First-principles data

HgRb₆Te₄ [P6₃mc, hexagonal] by r2SCAN+rVV10, an upper bound -> polar well depth 23.7 meV atom⁻¹, polarisation reversal barrier 23.7 meV atom⁻¹
CaTlCl₃ [Pnma, orthorhombic] by r2SCAN+rVV10, an upper bound -> polar well depth 0.0 meV atom⁻¹, polarisation reversal barrier 0.0 meV atom⁻¹
Ge7Sb2Se10 [R-3m] by r2SCAN+rVV10, an upper bound -> polar well depth 0.0 meV atom⁻¹, polarisation reversal barrier 0.0 meV atom⁻¹
PbGe₄Se₅ [P3m1, trigonal] by vdW-DF3-opt2 -> polar well depth 7.1 meV atom⁻¹
NbI₂Cl₃ [P1̄, triclinic] by r2SCAN+rVV10, an upper bound -> polar well depth 0.0 meV atom⁻¹, polarisation reversal barrier 0.0 meV atom⁻¹
C₂H₂O₄ [P2₁/c, monoclinic] by r2SCAN+D4 -> polar well depth 0.0 meV atom⁻¹, polarisation reversal barrier 0.0 meV atom⁻¹
NbS2BrCl [P-1] by r2SCAN+rVV10 -> polar well depth 0.0 meV atom⁻¹, polarisation reversal barrier 0.0 meV atom⁻¹